We ran PBEsol on wurtzite lithium iodide and found that its unit cell volume (Z = 2) is 127.2 Å³. We ran PET-OMat-S (machine-learned potential) on Hg5S2Se2Te (I-4m2) and found that its unit cell volume is 607.6 Å³ and its number of formula units Z is 2. We ran r2SCAN on Zn4GaSn (F-43m) and found that its unit cell volume (Z = 4) is 418.1 Å³ and its volume per atom is 17.42 Å³. We ran optPBE-vdW on triclinic PbBa (P-1, No. 2) and found that its unit cell volume (8 atoms) is 310.1 Å³. We ran r2SCAN on YPO4 (P21/c) and found that its unit cell volume is 272.4 Å³ and its number of atoms in the cell is 24. When monoclinic Bi<sub>3</sub>Sc<sub>6</sub>TeS<sub>2</sub> (C2/m, No. 12) is calculated with r2SCAN, the unit cell volume (24 atoms) is 561.9 Å³. We ran r2SCAN on orthorhombic Ta<sub>2</sub>ZrC<sub>2</sub> (Immm, No. 71) and found that its unit cell volume is 139.5 Å³ and its number of formula units Z is 2. When bixbyite indium(III) oxide is calculated with PET-OMAD-S (machine-learned potential), the unit cell volume is 1052 Å³ and the number of atoms in the cell is 80. When cubic sodium magnesium fluoride (Im-3, No. 204) is calculated with r2SCAN, the unit cell volume (40 atoms) is 452.8 Å³. We ran SevenNet-l3i5 (machine-learned potential) on WMoN (I-4m2) and found that its unit cell volume is 146.4 Å³ and its number of atoms in the cell is 12. We ran PBEsol on face-centered cubic platinum and found that its unit cell volume is 60.16 Å³ and its number of atoms in the cell is 4. When hexagonal Al<sub>5</sub>PdY<sub>3</sub> (P-62m, No. 189) is calculated with rSCAN, the unit cell volume is 185.1 Å³ and the number of formula units Z is 1. We ran r2SCAN on tetragonal MoHf<sub>2</sub>B<sub>2</sub> (P4/mbm, No. 127) and found that its unit cell volume (Z = 2) is 133.2 Å³ and its volume per atom is 13.32 Å³. When tetragonal Tc<sub>2</sub>Ge (I4/mmm, No. 139) is calculated with r2SCAN, the unit cell volume (6 atoms) is 83.52 Å³. We ran r2SCAN on tetragonal PuLuO<sub>4</sub> (I4<sub>1</sub>/amd, No. 141) and found that its unit cell volume is 291.8 Å³, its number of formula units Z is 4 and its volume per atom is 12.16 Å³. When KNa2PS4 (P-421c) is calculated with r2SCAN, the unit cell volume (16 atoms) is 369.4 Å³. We ran PET-OMat-S (machine-learned potential) on rhombohedral Co<sub>8</sub>Nb<sub>3</sub>Ta (R3m, No. 160) and found that its unit cell volume (hexagonal axes) is 455.1 Å³, its number of formula units Z is 3 and its volume per atom is 12.64 Å³. We ran PBE on trigonal ZnCuLaSbP (P3m1, No. 156) and found that its unit cell volume is 113.3 Å³, its number of atoms in the cell is 5 and its volume per atom is 22.66 Å³. When monoclinic Ba<sub>2</sub>Ga<sub>3</sub>Si<sub>3</sub>In<sub>2</sub> (C2, No. 5) is calculated with PBEsol, the unit cell volume (Z = 2) is 464.3 Å³ and the volume per atom is 23.21 Å³. We ran rev-vdW-DF2 on monoclinic Sn<sub>2</sub>Na<sub>2</sub>Se<sub>3</sub> (Cc, No. 9) and found that its unit cell volume (28 atoms) is 798.0 Å³. We ran PBEsol on B2 HfPt (Pm-3m) and found that its unit cell volume is 35.51 Å³ and its number of formula units Z is 1. We ran HSE06 on hexagonal In<sub>3</sub>ZnSc<sub>3</sub>Si<sub>2</sub> (P-62m, No. 189) and found that its unit cell volume is 177.5 Å³ and its number of atoms in the cell is 9. We ran r2SCAN+rVV10 on tetragonal WCu<sub>2</sub>Te<sub>4</sub> (P-42m, No. 111) and found that its unit cell volume (7 atoms) is 198.2 Å³. We ran HSE06 on Pd10ZnCd (C2/m) and found that its unit cell volume (24 atoms) is 364.0 Å³. When rhombohedral thallium hexafluoroantimonate (R-3, No. 148) is calculated with HSE06, the unit cell volume (hexagonal axes, 24 atoms) is 433.6 Å³ and the volume per atom is 18.07 Å³. When rhombohedral Zn<sub>3</sub>Mg<sub>2</sub>Se<sub>5</sub> (R3m, No. 160) is calculated with PBEsol, the unit cell volume (hexagonal axes) is 714.1 Å³, the number of formula units Z is 3 and the volume per atom is 23.80 Å³. When tetragonal FeMn (P4/mmm, No. 123) is calculated with PBE (remark: doubtful), the unit cell volume (Z = 1) is 20.94 Å³ and the volume per atom is 10.47 Å³. When rhombohedral sodium lutetium sulfide (R-3m, No. 166) is calculated with r2SCAN+rVV10, the unit cell volume (hexagonal axes) is 255.1 Å³ and the number of formula units Z is 3. We ran MACE-MPA-0 (machine-learned potential) on tetragonal CoMoZrHf (P4mm, No. 99) and found that its unit cell volume is 69.20 Å³ and its number of formula units Z is 1. We ran LDA on monoclinic MgCu$_{2}$SiTe$_{3}$Se (Cm) and found that its unit cell volume is 407.1 Å³ and its number of formula units Z is 2. We ran r2SCAN+D4 on rhombohedral bismuth(III) selenide (R-3m, No. 166) and found that its unit cell volume (hexagonal axes) is 440.2 Å³, its number of formula units Z is 3 and its volume per atom is 29.34 Å³. We ran r2SCAN on Sc5PBi4 (Immm) and found that its unit cell volume is 508.8 Å³ and its number of atoms in the cell is 20.